DFT results

According to r2SCAN, Y2Pd2Si (C2/c, no. 15) has a states at the Fermi level of 0.39 per eV per atom. According to r2SCAN, ordered In0.25Ga0.5Al0.25 (P4/mmm, no. 123) has a states at the Fermi level of 0.41 per eV per atom. According to r2SCAN, V5Ir (Cmmm) has a states at the Fermi level of 0.68 per eV per atom. At the r2SCAN level, ScCoPtGa (F-43m, no. 216) shows a states at the Fermi level of 0.26 per eV per atom. According to r2SCAN, CoNiGa2 (P4/mmm) has a states at the Fermi level of 0.27 per eV per atom. According to r2SCAN, Ta5Mo (P2/m, no. 10) has a states at the Fermi level of 1.00 per eV per atom. At the r2SCAN level, Mg6RhGa12 (R-3, no. 148) shows a states at the Fermi level of 0.31 per eV per atom. At the r2SCAN level, AuSb2As (Cm, no. 8) shows a states at the Fermi level of 0.34 per eV per atom. At the r2SCAN+rVV10 level, Nb2Se3S (P-6m2) shows a states at the Fermi level of 0.33 per eV per atom. At the r2SCAN+rVV10 level, In2TeSe (I41/amd) shows a states at the Fermi level of 0.45 per eV per atom. According to r2SCAN, Li2CuAl2 (R-3m, no. 166) has a states at the Fermi level of 0.16 per eV per atom. At the r2SCAN level, La3CoSn (P-1) shows a states at the Fermi level of 0.81 per eV per atom. At the r2SCAN level, GdThPd2 (Amm2) shows a states at the Fermi level of 0.72 per eV per atom. According to r2SCAN, SrCoIn4 (Cmcm, no. 63) has a states at the Fermi level of 0.45 per eV per atom. According to r2SCAN, Er10Mn13C18 (I-43m, no. 217) has a states at the Fermi level of 0.14 per eV per atom. At the r2SCAN level, Mg2SbSe (R-3m) shows a states at the Fermi level of 0.26 per eV per atom. At the r2SCAN level, La3Pd4 (R-3, no. 148) shows a states at the Fermi level of 0.60 per eV per atom. At the r2SCAN level, ScHf3Zr2 (P-62m, no. 189) shows a states at the Fermi level of 0.61 per eV per atom. According to r2SCAN, La2MnInS5 (Cmc21, no. 36) has a states at the Fermi level of 0.29 per eV per atom. At the r2SCAN level, Y2HfTaN4 (P2/m) shows a states at the Fermi level of 0.27 per eV per atom. According to r2SCAN, Zr4TaAl3 (I4/mcm, no. 140) has a states at the Fermi level of 0.60 per eV per atom. According to r2SCAN, Mg2Co3 (C2/m) has a states at the Fermi level of 0.66 per eV per atom. At the r2SCAN level, ordered SrZn2In1.5Ga0.5 (P-4m2, no. 115) shows a states at the Fermi level of 0.38 per eV per atom. At the r2SCAN level, ScMg5Pd6 (P2/m, no. 10) shows a states at the Fermi level of 0.42 per eV per atom. At the r2SCAN level, Y5SnS4 (I4/m) shows a states at the Fermi level of 0.35 per eV per atom. According to r2SCAN, Li6Au5Zn (C2/m, no. 12) has a states at the Fermi level of 0.24 per eV per atom. At the r2SCAN level, Zr2Ga (P-62m) shows a states at the Fermi level of 0.67 per eV per atom. At the r2SCAN level, Nb3Ni6Al2 (Im-3m, no. 229) shows a states at the Fermi level of 0.82 per eV per atom. At the r2SCAN level, TiTc (Pm-3m, no. 221) shows a states at the Fermi level of 0.79 per eV per atom. At the r2SCAN level, Ti6AuSb2 (P-62m, no. 189) shows a states at the Fermi level of 0.74 per eV per atom. At the r2SCAN level, Sr2MgNiSn6 (P-3m1) shows a states at the Fermi level of 0.55 per eV per atom. At the r2SCAN level, FeCuGe (P4/nmm, no. 129) shows a states at the Fermi level of 0.49 per eV per atom.